DFT results

Within r²SCAN, CaC2-type YC2 (at 600 K) is found to have a ρc_v of 2.63 MJ/(m³ K). Within r²SCAN, SmTiO3Cl (space group C2/m, No. 12) (at 300 K) is found to have a ρc_v of 2.14 MJ/(m³ K) and a cubic-to-harmonic force ratio in percent at classical thermal displacements of 15.